Within r2SCAN+rVV10, Br₈Hg₂PuTl in P1̄, triclinic is found to have a net magnetization of 0.42 μ_B/atom.
Hf₂NbTc₃ in P4/mmm, tetragonal was studied in r2SCAN, where its net magnetization equals 0.00 μ_B/atom.
La₂S₅U in Pnma, orthorhombic was studied in r2SCAN, where its net magnetization equals 0.25 μ_B/atom.
Within r2SCAN, Al₅CuFe₄ in P4/mmm, tetragonal is found to have a net magnetization of 0.00 μ_B/atom.
O₄₈Pb₁₆PdTi₁₁Zr₄ in Fmm2, orthorhombic was studied in r2SCANh, where its net magnetization equals 0.00 μ_B/atom.
AsLaSb₉ in P4/nmm, tetragonal was studied in r2SCAN+rVV10, where its net magnetization equals 0.00 μ_B/atom.
Within PBEsol, Al₅Co₆W in Cmmm, orthorhombic (antiferromagnetic order between adjacent (001) planes) is found to have a net magnetization of 0.00 μ_B/atom.
Within r2SCAN+rVV10, MgSiTeO5 in C2/c is found to have a net magnetization of 0.00 μ_B/atom.
K2Ni2ZrS4 in P-1 was studied in r2SCAN, where its net magnetization equals 0.00 μ_B/atom.
CoFe₃Pa₂ in Pmna, orthorhombic was studied in r2SCAN (remark: the magnetic order is undecided), where its net magnetization equals 0.06 μ_B/atom.
OsOF₅ (osmium oxide pentafluoride) in Pnma, orthorhombic was studied in r2SCAN+rVV10, where its net magnetization equals 0.14 μ_B/atom.
GeO₂ (germanium dioxide) in Fdd2, orthorhombic was studied in r2SCAN, where its net magnetization equals 0.00 μ_B/atom.
B₂MnO₆Sr in R3̄, rhombohedral was studied in r2SCAN+U, where its net magnetization equals 0.00 μ_B/atom.
B₄CeCr in Pbam, orthorhombic was studied in r2SCAN, where its net magnetization equals 0.00 μ_B/atom.
Ag₇F₂₇Fe₃GaO₃Zn₇ in P3, trigonal was studied in r2SCAN, where its net magnetization equals 0.00 μ_B/atom.
F₉Li₂Rb₃Rh in P3̄m1, trigonal was studied in r2SCAN, where its net magnetization equals 0.07 μ_B/atom.